First-principles data

crystal & space group & theory & result \\
\hline
HfVO4 & Pmc21 & PBE & volume of the unit cell 216.3 Å³; number of atoms in the cell 12 \\
SrCaIrPtSn4 & Amm2 & HISS+SOC & volume of the unit cell 369.6 Å³; number of atoms in the cell 16 \\
K3Mg4Se4Br3 & Pmc21 & r²SCAN & volume of the unit cell 841.1 Å³; number of atoms in the cell 28 \\
Ta2VC2Si & I4mm & PET-MAD-S 1.6 (machine-learned potential) & volume of the unit cell 157.3 Å³; number of atoms in the cell 12 \\
Mo3In & Pm-3n & r²SCAN & volume of the unit cell (Z = 2) 131.9 Å³; volume per atom 16.49 Å³ \\
Pt2GeSi & Pmn21 & AM05 & volume of the unit cell 123.3 Å³; number of formula units Z 2 \\
BiNb3O10 & Fddd & r²SCAN & volume of the unit cell (112 atoms) 1531 Å³ \\
Mo4Si3Ge & C2/m & r²SCAN & volume of the unit cell 237.2 Å³; number of atoms in the cell 16 \\